hexagonal PbSb (space group P-6m2) by SevenNet-0 (machine-learned potential) => unit cell volume 59.74 Å³, number of atoms in the cell 2
monoclinic hafnium oxide (space group P2_1/c) by DFT (PBE) => volume of the conventional unit cell (Z = 4) 140.8 Å³, volume per atom 11.73 Å³
orthorhombic Cr2Zr (space group Cmcm) by DFT (r2SCAN) => conventional cell volume 798.2 Å³, number of atoms in the cell 48, volume per atom 16.63 Å³
tetragonal NiCu3 (space group I4/mmm) by revTPSS => cell volume (8 atoms) 87.91 Å³